When Sr2Pt3CuSb4 [P-4m2] is calculated with r2SCAN, the unscreened intraband plasma energy is 4.11 eV, the smallest principal Drude plasma energy ħω_p is 3.24 eV, the lowest plasmon excitation energy is 13.76 eV, the Q_LSP (−ε′/ε″) at 633 nm is 0.30, the solar absorptance of an opaque sample is 44 % and the visible light transmission (VLT) through a 10 nm film is 46 %.
We ran HSE06 on Pd4B [R-3m] and found that its D(E) averaged from about 0.2 eV below to about 0.2 eV above EF is 0.322 states/eV per atom.
We ran Meep, on r2SCAN on Fe2MoAl [Fm-3m] (gap: HSE06, wavelength: 248, period: 100, width: 30, height: 300) and found that its extinction ratio of the wire grid at 248 nm is 50.9 dB and its pass-axis transmittance of the wire grid at 248 nm is 28 %.
We ran r2SCAN+rVV10 on (NH4)2Cu3(PO3F)4 [P21/c] and found that its ratio of bulk modulus to shear modulus is 2.09, its longitudinal sound velocity is 4.73 km s⁻¹, its speed of sound (transverse waves) is 2.56 km s⁻¹, its average elastic wave velocity vm is 2.85 km s⁻¹, its Debye temp. is 395 K and its theoretical minimum κL is 1.2 W/mK.
When conduction-band electrons in Sr2WN3 [P-1] is calculated with r2SCAN + spin-orbit coupling (remark: The undoped crystal's own electrons and holes change the coefficient by 10 μV/K or more up to 10¹⁸ per cm³ at 900 K, and the second set's often at heavier doping and lower temperature too. Those values hang on the gap, and on giving electrons and holes the same relaxation time. r2SCAN usually makes a gap too narrow. HSE06 gives these bands a gap of 1.71 eV), the S (900 K, doping 1e+18 cm⁻³) is -634 uV/K, the S (900 K, doping 1e+19 cm⁻³) is -467 uV/K, the S (900 K, doping 1e+20 cm⁻³) is -272 uV/K and the S (900 K, doping 1e+21 cm⁻³) is -103 uV/K.
When Ba3BiN2 [Cmcm] is calculated with r2SCAN+rVV10, the unsigned quadrupole coupling constant (QCC) of N is 1.93 MHz and the highest-frequency N NQR line is 1.77 MHz.
When Cs2Bi8Se13 [P21/m] is calculated with r2SCAN+rVV10, the dNN(Bi–Se) is 2.71 Å and the dNN(Cs–Se) is 3.59 Å.
We ran dielectric-dependent hybrid r2SCAN on MgGeAs2 [I-42d] and found that its computed band gap with SOC is 1.71 eV.
When PrP3O9 [C2221] is calculated with r2SCAN (remark: signs depend on the cell's orientation), the ionic Pockels tensor component r63^ion is -0.82 pm/V, the ionic Pockels tensor component r41^ion is -0.26 pm/V and the ionic Pockels tensor component r52^ion is -0.08 pm/V.
We ran DD-r2SCANH on YNbO4 [I41/amd] and found that its computed smallest direct gap is 6.739 eV. As measured, YNbO4 (C2/c) has an optical gap of 4.3 eV (luminescence excitation spectrum).
When a film of GaGeTe(0001) on MgF2(101) is calculated with r2SCAN+rVV10 with HSE06 band edges, the valence-band offset (GaGeTe minus MgF2) is 5.90 eV and the conduction-band offset (GaGeTe minus MgF2) is -2.93 eV.
We ran r2SCAN+rVV10 on the (110) surface of Ga2SbAs [I-42d] (ending in Ga over SbAs) and found that its change in distance of the outermost Ga atoms from the slab midplane on relaxation is -0.52 Å.